{"formula": "monoclinic MnNiNaTe3", "sg": "P2_1/m, monoclinic", "xc": "r²SCAN", "field gradient Vzz (Na) [×10²¹ V/m²]": 0.43, "field gradient's asymmetry (Na)": 0.11, "quadrupole coupling size (Na) [MHz]": 1.08, "highest NQR line (Na) [MHz]": 0.540, "field gradient Vzz (Ni) [×10²¹ V/m²]": 1.91, "field gradient's asymmetry (Ni)": 0.21}
{"formula": "tetragonal IrRh3Sc4", "sg": "I4/mmm, tetragonal", "xc": "r²SCAN", "field gradient Vzz (Sc) [×10²¹ V/m²]": -0.49, "field gradient's asymmetry (Sc)": 0.97, "quadrupole coupling size (Sc) [MHz]": 2.59, "highest NQR line (Sc) [MHz]": 0.499}
{"formula": "Pd9PtAl2", "sg": "P4/mmm", "xc": "r²SCAN", "field gradient Vzz (Al) [×10²¹ V/m²]": -0.20, "field gradient's asymmetry (Al)": 0.00, "quadrupole coupling size (Al) [MHz]": 0.709, "highest NQR line (Al) [MHz]": 0.213}
{"formula": "orthorhombic MgCa5N", "sg": "Immm, orthorhombic", "xc": "r2SCAN+rVV10", "field gradient Vzz (Mg) [×10²¹ V/m²]": 0.89, "field gradient's asymmetry (Mg)": 0.75, "quadrupole coupling size (Mg) [MHz]": 4.29, "highest NQR line (Mg) [MHz]": 1.18, "field gradient Vzz (N) [×10²¹ V/m²]": 1.02, "field gradient's asymmetry (N)": 0.51}
{"formula": "tetragonal Al2PdLaGe", "sg": "I4mm, tetragonal", "xc": "r²SCAN", "field gradient Vzz (La) [×10²¹ V/m²]": 5.14, "field gradient's asymmetry (La)": 0.00, "quadrupole coupling size (La) [MHz]": 25.6, "highest NQR line (La) [MHz]": 5.48, "field gradient Vzz (Pd) [×10²¹ V/m²]": -1.61, "field gradient's asymmetry (Pd)": 0.00}
{"formula": "tetragonal Ir3RuY4", "sg": "P4/mmm, tetragonal", "xc": "r²SCAN", "field gradient Vzz (Ru) [×10²¹ V/m²]": 2.61, "field gradient's asymmetry (Ru)": 0.00, "quadrupole coupling size (Ru) [MHz]": 29.0, "highest NQR line (Ru) [MHz]": 8.69}
{"formula": "tetragonal GaInRh2Fe2Ti2", "sg": "P-4m2, tetragonal", "xc": "r²SCAN", "field gradient Vzz (Fe) [×10²¹ V/m²]": -4.66, "field gradient's asymmetry (Fe)": 0.14, "field gradient Vzz (Rh) [×10²¹ V/m²]": -1.57, "field gradient's asymmetry (Rh)": 0.62, "field gradient Vzz (In) [×10²¹ V/m²]": 1.08, "field gradient's asymmetry (In)": 0.00}
{"formula": "Zr2Pd4Al3", "sg": "C2/m", "xc": "r²SCAN", "field gradient Vzz (Zr) [×10²¹ V/m²]": 5.14, "field gradient's asymmetry (Zr)": 0.48, "quadrupole coupling size (Zr) [MHz]": 21.9, "highest NQR line (Zr) [MHz]": 6.30}